When Hf3GeO8 (Pmmm) is calculated with PET-OMAD-S (machine-learned potential), the conventional cell volume (12 atoms) is 140.5 Å³.

We ran r²SCAN on GdYCo4B4 (P4/mmm) and found that its unit cell volume (Z = 1) is 118.8 Å³.

When V7WCN5 (Amm2) is calculated with SevenNet-l3i5 (machine-learned potential), the cell volume (Z = 2) is 279.7 Å³ and the volume per atom is 9.988 Å³.

When Al2PSbO8 (Cmmm) is calculated with GGA-PBEsol, the unit cell volume (Z = 2) is 219.3 Å³ and the volume per atom is 9.138 Å³.

When Th4N4ClF3 (Cm) is calculated with r²SCAN, the unit cell volume is 440.1 Å³, the number of formula units Z is 2 and the volume per atom is 18.34 Å³.

When Sc2AsS (R-3m) is calculated with r²SCAN, the volume of the unit cell (hexagonal axes, 12 atoms) is 229.6 Å³ and the volume per atom is 19.13 Å³.

When Ag2HgGeTeS3 (Cm) is calculated with r2SCAN+rVV10, the cell volume (Z = 2) is 390.2 Å³ and the volume per atom is 24.39 Å³.

We ran GGA-PBE on TiAl2 (I4/mmm) and found that its unit cell volume (Z = 2) is 97.64 Å³.

We ran GGA-PBEsol on Hf4C (Pm-3m) and found that its unit cell volume (Z = 1) is 92.00 Å³.

When Li2SiF6 (P321) is calculated with GGA-PBEsol, the cell volume V is 266.6 Å³ and the number of formula units Z is 3.

When IrZnGa (Pmmm) is calculated with r²SCAN, the volume of the conventional unit cell is 50.97 Å³ and the number of atoms in the cell is 3.

We ran r²SCAN on ZrTiO4 (C2/c) and found that its cell volume is 254.9 Å³ and its number of atoms in the cell is 24.